Calculated properties

| Crystal | Symmetry | Functional | Hole density of states mass [m_e] | Effective density of valence states at 300 K [per cm³] | Distance to the next valence band [eV] |
|---|---|---|---|---|---|
| BrCoS | Pmmn | r2SCAN+rVV10 | 1.6 | 4.9e+19 | 0.21 |
| aluminum iridium bromide (AlIrBr₆) | C2 | r2SCAN+rVV10 | 2.7 | 1.1e+20 | 0.20 |
| aluminum monoselenide | C2/m | r2SCAN+rVV10 | 0.88 | 2.1e+19 | 1.42 |
| C4H6O4Zn | P21/c | r2SCAN+rVV10 | 8.6 | 6.3e+20 | 0.00 |